{"compound": "cubic perovskite MnCsF₃", "method": "PBEsol", "cell volume V [Å³]": 78.70, "number of atoms in the cell": 5, "volume per atom [Å³]": 15.74}
{"compound": "Al₉Mn₃Y₂Ca₄", "space_group": "P3̄m1, #164", "method": "r2SCAN", "cell volume V (Z = 1) [Å³]": 376.0}
{"compound": "Ga2PAs", "space_group": "F-43m", "method": "GFN1-xTB (tight binding)", "cell volume V (64 atoms) [Å³]": 1483}
{"compound": "V3CrCoB4", "space_group": "Cm", "method": "r2SCAN", "cell volume V (Z = 2) [Å³]": 160.7, "volume per atom [Å³]": 8.930}
{"compound": "SnSi₃CGe₃", "space_group": "Cm, #8", "method": "PBE", "cell volume V [Å³]": 325.4, "number of formula units Z": 2}
{"compound": "NiMgP", "space_group": "I4/mmm, #139", "method": "r²SCAN+rVV10", "cell volume V (12 atoms) [Å³]": 166.2, "volume per atom [Å³]": 13.85}
{"compound": "Nb4NiRu5", "space_group": "C2/m", "method": "r2SCAN", "cell volume V [Å³]": 302.6, "number of formula units Z": 2, "volume per atom [Å³]": 15.13}
{"compound": "Cd3HgSe4", "space_group": "P3m1", "method": "PBEsol", "cell volume V (8 atoms) [Å³]": 226.6}
{"compound": "Sn₂SrP₂", "space_group": "R3̄m, #166", "method": "vdW-DF-cx", "cell volume V (hexagonal axes, Z = 3) [Å³]": 383.4}
{"compound": "Sc2As", "space_group": "P-62m", "method": "rev-vdW-DF2", "cell volume V [Å³]": 178.4, "number of formula units Z": 3, "volume per atom [Å³]": 19.82}
{"compound": "Ga₃In₂Sb₅", "space_group": "Imm2, #44", "method": "r2SCAN", "cell volume V [Å³]": 625.8, "number of atoms in the cell": 20}
{"compound": "Pt₁₀SrBa", "space_group": "P6/mmm, #191", "method": "r2SCAN", "cell volume V [Å³]": 228.8, "number of atoms in the cell": 12}
{"compound": "PdCo", "space_group": "R3̄m, #166", "method": "MEAM (force field)", "cell volume V (hexagonal axes) [Å³]": 78.96, "number of formula units Z": 3, "volume per atom [Å³]": 13.16}
{"compound": "ZB InP", "method": "PBE", "cell volume V (Z = 4) [Å³]": 211.6}
{"compound": "Zn3CdSeS2Te", "space_group": "Cm", "method": "r²SCAN+D3(BJ)-ATM", "cell volume V [Å³]": 378.5, "number of formula units Z": 2}
{"compound": "SnTi₂", "space_group": "Cmmm, #65", "method": "r²SCAN+rVV10", "cell volume V [Å³]": 217.7, "number of formula units Z": 4, "volume per atom [Å³]": 18.14}
{"compound": "In₅Zn", "space_group": "Cmmm, #65", "method": "PBEsol", "cell volume V [Å³]": 284.8, "number of atoms in the cell": 12}
{"compound": "ThWSi2", "space_group": "Pnma", "method": "LDA", "cell volume V (Z = 4) [Å³]": 293.6, "volume per atom [Å³]": 18.35}
{"compound": "Cu₂CaSrGe₂", "space_group": "P3̄m1, #164", "method": "r2SCAN", "cell volume V (6 atoms) [Å³]": 131.6, "volume per atom [Å³]": 21.94}
{"compound": "Sn₃InBa₂", "space_group": "Cm, #8", "method": "PBEsol", "cell volume V [Å³]": 384.4, "number of atoms in the cell": 12}
{"compound": "AlGaP₂", "space_group": "P3m1, #156", "method": "SevenNet-0 (machine-learned potential)", "cell volume V (4 atoms) [Å³]": 83.45}
{"compound": "AlYCO", "space_group": "R3̄m, #166", "method": "SevenNet-0 (machine-learned potential)", "cell volume V (hexagonal axes) [Å³]": 325.2, "number of atoms in the cell": 24}
{"compound": "BaSbTe₂F", "space_group": "Pmn2₁, #31", "method": "r²SCAN+rVV10", "cell volume V (10 atoms) [Å³]": 310.6, "volume per atom [Å³]": 31.06}
{"compound": "Sr2Zn5Ga3", "space_group": "P-4m2", "method": "r2SCAN", "cell volume V (Z = 1) [Å³]": 201.6}